Q: What does r2SCAN shifted to the HSE06 gap + spin-orbit coupling give for PbZrP$_2$O$_8$ (space group C2/m)?
A: The refractive index at 589 nm (along b) is 1.79, the refractive index at 589 nm (at 20° from a) is 1.84 and the refractive index at 589 nm (at 22° from c) is 1.87.

Q: What does MACE-MPA-0 (machine-learned potential) give for monoclinic ordered Cs₀.₅Rb₀.₅KAuSb (space group Pm, no. 6)?
A: The transverse speed of sound in a polycrystal is 1.179 km/s and the elastic Debye temperature is 116.8 K.